Within r²SCAN+rVV10, C18H16N2O2 (space group P-1) is found to have a unit cell volume (76 atoms) of 695.4 Å³ and a volume per atom of 9.150 Å³.